When InGeGaSe3 (space group Fmm2) is calculated with PBEsol, the unit cell volume (24 atoms) is 534.2 Å³.
When C11b PdZr2 is calculated with vdW-DF-cx, the cell volume is 117.1 Å³, the number of formula units Z is 2 and the volume per atom is 19.51 Å³.
We ran vdW-DF-cx on Zn2AgLa (space group Fm-3m) and found that its volume of the conventional unit cell (Z = 4) is 316.2 Å³.
When RuMoV2 (space group P4/mmm) is calculated with MACE-MPA-0 (machine-learned potential), the volume of the unit cell is 56.76 Å³ and the number of formula units Z is 1.
We ran r2SCAN on Ni5Ti7Zr (space group Imm2) and found that its unit cell volume (26 atoms) is 380.6 Å³ and its volume per atom is 14.64 Å³.
When L12 AuPd3 is calculated with PET-OMAD-S (machine-learned potential), the volume of the conventional unit cell is 60.49 Å³ and the number of atoms in the cell is 4.
When CdZn3Mg6 (space group Cm) is calculated with r2SCAN, the cell volume is 399.1 Å³, the number of formula units Z is 2 and the volume per atom is 19.95 Å³.
We ran rev-vdW-DF2 on Y2PBr2 (space group R-3m) and found that its volume of the conventional unit cell (hexagonal axes, 15 atoms) is 403.6 Å³.
When SbAs (space group P2/m) is calculated with r2SCAN, the cell volume V (4 atoms) is 111.6 Å³ and the volume per atom is 27.89 Å³.
When Ba2TiO4 (space group I4/mmm) is calculated with r²SCAN+rVV10, the unit-cell volume (14 atoms) is 211.7 Å³.
We ran r²SCAN+rVV10 on Cs3TlW2S8 (space group Pc) and found that its unit cell volume (28 atoms) is 885.4 Å³ and its volume per atom is 31.62 Å³.
We ran r2SCAN on NbHfCAs (space group P-3m1) and found that its conventional cell volume is 120.1 Å³ and its number of formula units Z is 2.
When CaMgGe (space group P4/nmm) is calculated with r²SCAN-L, the volume of the conventional unit cell is 139.2 Å³ and the number of formula units Z is 2.
When Nb2Ru3Co (space group R-3m) is calculated with MACE-MPA-0 (machine-learned potential), the unit-cell volume (hexagonal axes, 18 atoms) is 265.9 Å³ and the volume per atom is 14.77 Å³.
When CoC (space group P-3m1) is calculated with r²SCAN+rVV10, the cell volume is 71.92 Å³, the number of formula units Z is 4 and the volume per atom is 8.990 Å³.
When SnGe3 (space group I-42d) is calculated with PET-OMat-S (machine-learned potential), the volume of the unit cell is 430.0 Å³, the number of formula units Z is 4 and the volume per atom is 26.88 Å³.
When Sc4C7 (space group P21/c) is calculated with r2SCAN, the cell volume V is 260.7 Å³ and the number of formula units Z is 2.
We ran r²SCAN+rVV10 on NpBaCs2Se4 (space group P2/m) and found that its volume of the conventional unit cell (Z = 1) is 291.3 Å³ and its volume per atom is 36.41 Å³.
We ran rigid-ion Morse (force field) on SnMgO3 (space group Cmcm) and found that its conventional cell volume (Z = 4) is 219.8 Å³.
We ran r²SCAN+rVV10 on TiIn3Sc3Se8 (space group R-3m) and found that its volume of the conventional unit cell (hexagonal axes, 45 atoms) is 1140 Å³.
When B2 CdAu (space group Pm-3m) is calculated with PBEsol, the volume of the unit cell is 36.59 Å³ and the number of atoms in the cell is 2.
When CoZr3 (space group Cmcm) is calculated with r²SCAN+rVV10, the volume of the unit cell is 313.2 Å³ and the number of atoms in the cell is 16.
We ran PBEsol on CuO (space group P42/mmc) and found that its unit-cell volume (Z = 2) is 43.26 Å³.
We ran vdW-DF2 on ZnSiP2 (space group Cm) and found that its unit cell volume (16 atoms) is 332.1 Å³.
When HfSnO4 (space group Pmn21) is calculated with CHGNet 0.3.0 (machine-learned potential), the cell volume is 152.0 Å³ and the number of formula units Z is 2.
We ran LDA on La3LuO6 (space group P3m1) and found that its volume of the unit cell is 147.0 Å³, its number of atoms in the cell is 10 and its volume per atom is 14.70 Å³.
When Al2Sr3As4 (space group C2/m) is calculated with r2SCAN, the unit-cell volume (18 atoms) is 491.1 Å³.
We ran MACE-MPA-0+D3(BJ) (machine-learned potential) on ordered AlP0.875As0.125 (space group Cm) and found that its conventional cell volume (32 atoms) is 653.3 Å³ and its volume per atom is 20.42 Å³.
When GaAl2Fe3 (space group P-3m1) is calculated with PBEsol, the cell volume is 69.32 Å³ and the number of formula units Z is 1.
We ran PBE on TiSi (space group P63/mmc) and found that its unit cell volume is 82.82 Å³ and its number of atoms in the cell is 4.
We ran BEEF-vdW on SnGeSe4 (space group C2/m) and found that its unit cell volume is 332.7 Å³ and its number of formula units Z is 2.
When Ra3Te2O9 (space group P63/mmc) is calculated with r2SCAN, the cell volume (28 atoms) is 456.1 Å³ and the volume per atom is 16.29 Å³.